* Ta3MnRu4 (Pmmm): DFT-r2SCAN ρ$_{calc}$ 13.6 g/cm3
* amorphous Ga52In35W13 oxide: r2SCAN+rVV10 (remark: a learned potential made the glass) volumetric mass density 6.152 g/cm3, Young's modulus 99.835 GPa, average cation coordination 5.032, mean bond length 1.983 angstrom, energy of formation ΔE$_f$ -1.979 eV atom⁻¹
* O$_9$V$_5$ (P-1): DFT-r2SCAN ρ$_{calc}$ 4.38 g/cm3, decomposition energy (negative if stable) 115 meV/atom, cohesion energy 6.05 eV atom⁻¹, total density of states (TDOS) at E$_F$ 0.21 per eV per atom
* RuSb2 (Pa-3): DFT-r2SCAN ρ$_{calc}$ 8.55 g/cm3, cohesion energy 3.75 eV atom⁻¹, total density of states (TDOS) at E$_F$ 0.891 per eV per atom [expt.: RuSb2 (loellingite, Pnnm): density = 9.18 g/cm³ (298 K)]
* orthorhombic LiO$_5$PTi: r2SCAN+rVV10 ρ$_{calc}$ 3.26 g/cm3, decomposition energy (negative if stable) -16 meV/atom, cohesion energy 5.92 eV atom⁻¹
* FeBe2Si (F-43m): DFT-r2SCAN ρ$_{calc}$ 4.42 g/cm3, decomposition energy (negative if stable) 256 meV/atom, cohesion energy 4.19 eV atom⁻¹, total density of states (TDOS) at E$_F$ 0.52 per eV per atom
* non-crystalline B$_2$O$_3$-SiO$_2$-Al$_2$O$_3$-P$_2$O$_5$ (molar ratio 48.3:33.3:13.3:5): r2SCAN+rVV10 (remark: a learned potential made the glass) volumetric mass density 2.093 g/cm3, Young's modulus 44.148 GPa, average cation coordination 3.453, mean bond length 1.509 angstrom, energy of formation ΔE$_f$ -2.700 eV atom⁻¹
* AlIS (Pca2$_1$): rev-vdW-DF2 ρ$_{calc}$ 3.36 g/cm3, decomposition energy (negative if stable) -3 meV/atom
* NiPt$_3$Si$_4$ (Pm): DFT-r2SCAN ρ$_{calc}$ 10.97 g/cm3, decomposition energy (negative if stable) 4 meV/atom, cohesion energy 5.68 eV atom⁻¹, total density of states (TDOS) at E$_F$ 0.26 per eV per atom
* cubic BaO$_3$Ti, spin-restricted: DFT-r2SCAN ρ$_{calc}$ 6.08 g/cm3, cohesion energy 6.45 eV atom⁻¹ [expt.: BaO3Ti (cubic, Pm-3m): density = 6.02 g/cm³]
* As$_3$CaKNaTa (Pnma): DFT-r2SCAN ρ$_{calc}$ 4.48 g/cm3, decomposition energy (negative if stable) 61 meV/atom, cohesion energy 3.70 eV atom⁻¹
* CaMgO2 (P4/nmm): DFT-HSE06 ρ$_{calc}$ 3.154 g/cm3, average nearest-neighbour interatomic distance 2.032 angstrom, a-axis length 3.739 angstrom, unit cell dimension c 7.262 angstrom, mean distance between the calcium site and the 14 closest atoms 2.933 angstrom
* Pt$_2$Se$_4$Zr (P6$_3$/mmc): r2SCAN+rVV10 ρ$_{calc}$ 7.78 g/cm3, decomposition energy (negative if stable) 168 meV/atom, cohesion energy 4.88 eV atom⁻¹, total density of states (TDOS) at E$_F$ 0.49 per eV per atom
* Al$_2$GaSr$_6$ (Immm): DFT-r2SCAN ρ$_{calc}$ 3.12 g/cm3
* Ge$_8$H$_{24}$N$_6$NiO$_4$ (P-1): rVV10 ρ$_{calc}$ 2.566 g/cm3, average nearest-neighbour interatomic distance 1.398 angstrom, a-axis length 6.366 angstrom, unit-cell edge length b 8.872 angstrom, unit cell dimension c 10.08 angstrom, mean distance between the Ge site and its first-shell neighbors 1.545 angstrom
* NbS$_6$W$_2$ (Cm): r2SCAN+rVV10 ρ$_{calc}$ 6.537 g/cm3, average nearest-neighbour interatomic distance 2.412 angstrom, a-axis length 12.32 angstrom, unit-cell edge length b 3.235 angstrom, unit cell dimension c 9.641 angstrom, interaxial angle β in the conventional cell 120.3 °